Calculated properties

r2SCAN meta-GGA predicts that CuGeZn$_2$ (space group #194) has a volume of 15.1 Å³/atom.
r2SCAN+rVV10 predicts that RbNaTcCl6 (space group P-31c) has a mean Bader charge (Rb) of 0.89 e, a mean Bader charge (Na) of 0.88 e, a mean Bader charge (Tc) of 1.75 e and a mean Bader charge (Cl) of -0.59 e.
HSE06 hybrid DFT predicts that a random substitutional alloy of Si$_{0.069}$C$_{0.931}$ (space group #227) has a calculated band gap of 4.08 eV.
r2SCAN+D3(BJ) predicts that Mo$_3$S$_7$SeV (space group #156) has a density of states within about 0.4 eV of the Fermi level of 0.104 states/eV per atom, a spin polarisation near the Fermi level of -45.62 % and a largest spin moment on one atom of 0.955 μB.
r2SCAN meta-GGA predicts that Ag$_2$PtZn$_5$ (space group #139) has an elastic constant (C11) of 167 GPa, an elastic constant (C12) of 89.1 GPa, an elastic constant (C13) of 118 GPa, an elastic constant (C33) of 134 GPa, an elastic constant (C44) of 65.3 GPa and an elastic constant (C66) of 42.9 GPa.
r2SCAN+rVV10 predicts that K$_2$MgS$_6$Sn$_2$ (space group #12) has an elastic constant (C44) of 17.3 GPa, an elastic constant (C55) of 19.6 GPa, an elastic constant (C66) of 31.5 GPa, an elastic constant (C15) of -6.3 GPa, an elastic constant (C25) of 5.9 GPa and an elastic constant (C35) of 0.6 GPa.
r2SCAN meta-GGA predicts that LaPdGe (space group I41md) has a states at the Fermi level of 0.55 per eV per atom.
r2SCAN+rVV10 gives C15H12BrNO2S (space group P-1) a hole mass (at 11° from [1−10]) of 4.0 m_e, a hole mass (at 10° from [111]) of 16 m_e and a hole mass (at 15° from [11−1]) of 24 m_e.
r2SCAN+rVV10 gives As$_3$Cd$_2$PSn$_2$ (space group #5) (remark: may be too low, without LO-TO splitting) a highest phonon frequency of 333 cm-1.
r2SCAN meta-GGA predicts that Al$_2$Au$_2$Mg (space group #59) has a nearest neighbours (Au–Al) of 2.57 Å and a nearest neighbours (Mg–Au) of 2.69 Å.
HSE06 with spin–orbit coupling gives PRuTa (space group #62) a undoped Seebeck coefficient (300 K) of -3 μV/K, a undoped Seebeck coefficient (600 K) of -4 μV/K and a undoped Seebeck coefficient (900 K) of -5 μV/K.
r2SCAN meta-GGA predicts that ZnTi(BO3)2 (space group P21/c) has a rms displacement at 298 K (Zn, a) of 0.088 Å, a rms displacement at 298 K (Zn, b) of 0.080 Å, a rms displacement at 298 K (Zn, c) of 0.081 Å, a rms displacement at 298 K (Ti, a) of 0.066 Å, a rms displacement at 298 K (Ti, b) of 0.065 Å and a rms displacement at 298 K (Ti, c) of 0.066 Å.
r2SCAN meta-GGA predicts that Ga$_5$HfRu (space group #123) has a shear modulus of 49.7 GPa, a Young's modulus of 131 GPa, a Poisson ratio of 0.32, a density of 8.93 g/cm³, a hydrostatic bulk modulus of 122 GPa and a universal anisotropy index of 0.61.
r2SCAN meta-GGA gives MnNb$_2$Pd (space group #123) a nearest neighbours (Nb–Mn) of 2.81 Å and a nearest neighbours (Pd–Pd) of 2.83 Å.
r2SCAN+rVV10 predicts that Br$_2$Pb$_3$Se$_2$ (space group #12) has a volume of 33.0 Å³/atom.
r2SCAN meta-GGA gives B$_4$TiV (space group #191) an electrons per atom (filled shells, Ti 3d) of 2.9, a band centre from the Fermi level (filled shells, Ti 3d) of -3.52 eV, an electrons per atom (filled shells, V 3d) of 3.9, a band centre from the Fermi level (filled shells, V 3d) of -3.39 eV, an electrons per atom (filled shells, B 2p) of 2.6 and a band centre from the Fermi level (filled shells, B 2p) of -5.87 eV.
r2SCAN meta-GGA predicts that AuBa$_2$Ni$_2$ (space group #71) has a bulk modulus of 29 GPa.
r2SCAN meta-GGA predicts that Ca$_4$In$_3$ (space group #166) has a volume of 31.9 Å³/atom.
r2SCAN with spin–orbit coupling gives HfNiPtRh (space group #47) a spin magnetisation of 0.13 T.
r2SCAN+rVV10 gives BrPSi (space group #31) a quadrupole coupling size (Br) of 356 MHz and a highest NQR line (Br) of 178 MHz.
HSE06 hybrid DFT gives GeO$_4$Zr (space group #65) (-0.75% biaxial strain in the (001) plane) a longest distance from O to its first shell of neighbours of 2.099 Å and a strain normal to the (001) plane of 0.515 %.
r2SCAN meta-GGA gives Ba2Nb5V3O11N (space group Amm2) a root-mean-square Fermi velocity of 3.67 10⁵ m/s, a plasma frequency along a of 2.25 eV, a plasma frequency along b of 2.90 eV and a plasma frequency along c of 2.84 eV.
r2SCAN-L predicts that TiMo3C2N2 (space group I4/mmm) (remark: doubtful: it includes the strain energy of another functional's geometry) has an energy of formation of -0.44 eV/atom.
r2SCAN meta-GGA gives PtCuSi (space group Pnma) a states at Fermi level with spin-orbit coupling of 0.28 per eV per atom and a cohesive energy with spin-orbit coupling of 4.94 eV/atom.